Q: What does r²SCAN give for TiRuTe (F-43m) (remark: signs depend on the cell's orientation)?
A: The second-harmonic coefficient (d14) is -32.1 pm/V.

Task: estimate the r²SCAN result for BaAg2SiSe4 (I-42m) (remark: signs depend on the cell's orientation).
Answer: second-harmonic coefficient (d14) -9.95 pm/V

Q: What does r²SCAN give for Se2S (P2_1) (remark: signs depend on the cell's orientation)?
A: The second-harmonic coefficient (d14) is -28.9 pm/V, the second-harmonic coefficient (d22) is -21.5 pm/V, the second-harmonic coefficient (d16) is -5.82 pm/V and the second-harmonic coefficient (d23) is -4.18 pm/V.

Q: What does r²SCAN give for YAgSeS (P2_1) (remark: signs depend on the cell's orientation)?
A: The second-harmonic coefficient (d22) is -11.7 pm/V, the second-harmonic coefficient (d16) is 7.37 pm/V, the second-harmonic coefficient (d23) is -3.34 pm/V and the second-harmonic coefficient (d14) is 2.11 pm/V.

Task: estimate the r²SCAN result for SnP2Se6 (R3) (remark: signs depend on the cell's orientation).
Answer: second-harmonic coefficient (d22) 51.1 pm/V, second-harmonic coefficient (d33) -37.8 pm/V, second-harmonic coefficient (d11) 6.15 pm/V and second-harmonic coefficient (d31) 1.95 pm/V

Q: What does r²SCAN give for Wadsley–Roth Nb9VO25 (remark: signs depend on the cell's orientation)?
A: The second-harmonic coefficient (d14) is -1.28 pm/V and the second-harmonic coefficient (d31) is -0.49 pm/V.

Q: What does r²SCAN give for half-Heusler hafnium nickel tin (F-43m) (remark: signs depend on the cell's orientation)?
A: The second-harmonic coefficient (d14) is -138 pm/V.

Q: What does r²SCAN give for MgAu2(SO4)4 (Fdd2) (remark: signs depend on the cell's orientation)?
A: The second-harmonic coefficient (d31) is 1.80 pm/V, the second-harmonic coefficient (d33) is 1.11 pm/V and the second-harmonic coefficient (d32) is 0.08 pm/V.

Task: estimate the r²SCAN result for 3R-tungsten disulfide (R3m) (remark: signs depend on the cell's orientation).
Answer: second-harmonic coefficient (d22) -23.1 pm/V, second-harmonic coefficient (d33) -8.02 pm/V and second-harmonic coefficient (d31) -2.51 pm/V

Task: estimate the r²SCAN result for Mg2GaVO6 (R3) (remark: signs depend on the cell's orientation).
Answer: second-harmonic coefficient (d31) -8.62 pm/V, second-harmonic coefficient (d22) -3.95 pm/V, second-harmonic coefficient (d33) -0.29 pm/V and second-harmonic coefficient (d11) -0.28 pm/V

Q: What does r²SCAN give for CsNdP4O12 (P21) (remark: signs depend on the cell's orientation)?
A: The second-harmonic coefficient (d22) is -0.46 pm/V, the second-harmonic coefficient (d23) is 0.10 pm/V, the second-harmonic coefficient (d16) is -0.05 pm/V and the second-harmonic coefficient (d14) is 0.00 pm/V.

Task: estimate the r²SCAN result for hexagonal monocalcium aluminate (remark: signs depend on the cell's orientation).
Answer: second-harmonic coefficient (d33) 0.37 pm/V and second-harmonic coefficient (d31) 0.00 pm/V

Q: What does r²SCAN give for Ba2BiVO6 (Cmc2_1) (remark: signs depend on the cell's orientation)?
A: The second-harmonic coefficient (d33) is 2.09 pm/V, the second-harmonic coefficient (d31) is -1.61 pm/V and the second-harmonic coefficient (d32) is -0.81 pm/V.

Q: What does r²SCAN give for BaAlBO4 (Cm) (remark: signs depend on the cell's orientation)?
A: The second-harmonic coefficient (d11) is -3.27 pm/V, the second-harmonic coefficient (d33) is -3.00 pm/V, the second-harmonic coefficient (d32) is 1.89 pm/V, the second-harmonic coefficient (d12) is 1.73 pm/V, the second-harmonic coefficient (d13) is 1.18 pm/V and the second-harmonic coefficient (d31) is 1.11 pm/V.

Task: estimate the r²SCAN result for SrMgH4 (Cmc2_1) (remark: signs depend on the cell's orientation).
Answer: second-harmonic coefficient (d33) 3.87 pm/V, second-harmonic coefficient (d32) 0.29 pm/V and second-harmonic coefficient (d31) -0.11 pm/V

Q: What does r²SCAN give for cesium dithionate (P6_3mc) (remark: signs depend on the cell's orientation)?
A: The second-harmonic coefficient (d31) is 0.20 pm/V and the second-harmonic coefficient (d33) is 0.02 pm/V.

Q: What does r²SCAN give for Y6Al2SiS14 (P3) (remark: signs depend on the cell's orientation)?
A: The second-harmonic coefficient (d33) is 6.63 pm/V, the second-harmonic coefficient (d11) is 1.87 pm/V, the second-harmonic coefficient (d31) is -1.51 pm/V and the second-harmonic coefficient (d22) is 0.95 pm/V.

Q: What does r²SCAN give for CuGa5S8 (P-42m) (remark: signs depend on the cell's orientation)?
A: The second-harmonic coefficient (d14) is -15.6 pm/V.

Q: What does r²SCAN give for BaCu3InS4 (Ama2) (remark: signs depend on the cell's orientation)?
A: The second-harmonic coefficient (d33) is -21.5 pm/V, the second-harmonic coefficient (d31) is -14.0 pm/V and the second-harmonic coefficient (d32) is -7.62 pm/V.

Q: What does r²SCAN give for PbBAsO5 (P3_1) (remark: signs depend on the cell's orientation)?
A: The second-harmonic coefficient (d33) is 1.29 pm/V, the second-harmonic coefficient (d22) is -0.99 pm/V, the second-harmonic coefficient (d31) is -0.87 pm/V and the second-harmonic coefficient (d11) is 0.05 pm/V.

Task: estimate the r²SCAN result for CuAu-I GaAlAs2 (remark: signs depend on the cell's orientation).
Answer: second-harmonic coefficient (d31) -56.4 pm/V

Task: estimate the r²SCAN result for Ho3CuSiS7 (P6_3) (remark: signs depend on the cell's orientation).
Answer: second-harmonic coefficient (d33) 6.06 pm/V and second-harmonic coefficient (d31) 0.62 pm/V

Q: What does r²SCAN give for sulvanite-type Cu3TaS4 (P-43m) (remark: signs depend on the cell's orientation)?
A: The second-harmonic coefficient (d14) is -6.70 pm/V.